formula, space group, case, functional, remark, result
vacancy-ordered double perovskite Rb₂PtCl₆, -, -, HSE06, -, calculated electronic band gap 3.46 eV
Ba₂Ir₃AuSn₄, "P4̄m2, tetragonal", -, r²SCAN, -, R(450 nm) 43 %; R(550 nm) 57 %; R(633 nm) 59 %; R(650 nm) 60 %
SrCa₂P₂, "P3̄m1, trigonal", La_Sr, r2SCAN+rVV10 with HSE06 band edges, -, (+/0) donor level above the valence band 2.19 eV; (+/0) donor level below the conduction band 0.13 eV
Ba₃Cu₂Ge₄, "C2/m, monoclinic", -, r²SCAN, -, ⟨ε_2^inter⟩ (800–2500 nm) 18
Na₄SnS₄, "P4̄2₁c, tetragonal", -, r²SCAN, -, number of electrons in occupied 5s states per Sn atom 1.1; occupied Sn 5s band centre relative to the VBM -7.67 eV; number of electrons in occupied 5p states per Sn atom 2.0; number of electrons in occupied 3p states per S atom 5.0; occupied S 3p band centre relative to the VBM -1.32 eV
CuMg2AlTe4, I-42m, -, MACE-MPA-0 (machine-learned potential), -, arithmetic mean of the Voigt and Reuss shear moduli 15.64 GPa; modulus of elasticity (Hill average) 41.86 GPa; elastic stiffness coefficient c11 54.65 GPa; elastic stiffness coefficient c12 34.88 GPa; elastic stiffness coefficient c13 37.79 GPa; elastic stiffness coefficient c33 59.27 GPa
Ti₅CoSb₂, "I4/mcm, tetragonal", -, r²SCAN, -, E_f -0.47 eV per atom
CoAg2SnSe4, I-4, -, PET-OMat-S (machine-learned potential), not the ground state, softest optical mode frequency at q = 0 (negative if unstable) 39.98 cm^-1
YZn₁₁Ge, "C2/m, monoclinic", -, r²SCAN, -, stiffness coefficient c46 -9.3 GPa
G-phase Ta₆Co₁₆Si₇(111) surface, -, "terminated by 3 Si over Co and, on the other side, terminated by Co over 3 Co", r²SCAN, -, mean surface energy γ 2.77 J/m2; mean surface stress (f_xx + f_yy)/2 (tension positive) 2.3 N/m
Ti2CuSb3, P-4m2, -, r²SCAN, -, mean net atomic charge of Ti from Bader analysis 1.29 e; mean net atomic charge of Cu from Bader analysis -0.28 e; mean net atomic charge of Sb from Bader analysis -0.77 e
Y2Sc2CSb2, I4/mmm, -, r2SCAN+SOC, -, density of electronic states g(E) within roughly 0.4 eV on either side of the Fermi level 0.701 states/eV per atom
Mg₄PdZn₂, "R3̄m, rhombohedral", constrained to the Mg₄PdAu₂ lattice, PBEsol, -, density of electronic states g(E) within roughly 0.2 eV on either side of the Fermi level 0.313 states/eV per atom
YCuMnTe₃, "Cmcm, orthorhombic", -, r2SCAN+rVV10, -, stiffness coefficient c44 9.0 GPa; stiffness coefficient c55 16.7 GPa; stiffness coefficient c66 3.0 GPa
Mg₃WRh₄, "I4/mmm, tetragonal", -, r²SCAN, "metallic, and in good metals electrons carry most of the heat", "K/G 1.89; longitudinal speed of sound 5.44 km s⁻¹; shear wave velocity 3.03 km s⁻¹; Debye-averaged speed of sound 3.38 km s⁻¹; Θ_D 410 K; κ_L,min 1.1 W/mK"
Ce₃Pb₅Sn₂, "Cmmm, orthorhombic", -, r²SCAN, -, mean Bader basin volume V_Bader of Ce 23.6 Å3; mean Bader basin volume V_Bader of Pb 31.1 Å3; mean Bader basin volume V_Bader of Sn 33.9 Å3